- Zn₈Ru (I4/mmm, No. 139), 99Ru Mössbauer spectrum: DFT (r2SCAN) isomer shift against Ru metal (Ru) -0.66 mm/s, quadrupole coupling (Ru) 0.47 mm/s, field gradient Vzz (Ru) 6.01 ×10²¹ V/m², field gradient's asymmetry (Ru) 0.00